PbCm₂Br₂ (space group P3̄m1, #164) was studied in r²SCAN+rVV10 shifted to the HSE06 gap, where its refractive index at 589 nm (across c) equals 1.88 and its refractive index at 589 nm (along c) equals 3.23.

Within r²SCAN+rVV10 shifted to the HSE06 gap, C₇H₅Cl₂NO₂ (space group P2₁2₁2₁, #19) is found to have a refractive index at 589 nm (along a) of 1.81, a refractive index at 589 nm (along b) of 1.86 and a refractive index at 589 nm (along c) of 1.86.

Within r²SCAN+rVV10 shifted to the HSE06 gap, K₃Dy₂BiTe₆ (space group C2/m, #12) is found to have a refractive index at 589 nm (perpendicular to the ab plane) of 2.80, a refractive index at 589 nm (along b) of 3.18 and a refractive index at 589 nm (along a) of 3.18.

Within r²SCAN shifted to the HSE06 gap, KEu(CO₃)₂ (space group C2/c, #15) is found to have a refractive index at 589 nm (along c) of 1.64, a refractive index at 589 nm (perpendicular to the bc plane) of 1.85 and a refractive index at 589 nm (along b) of 1.99.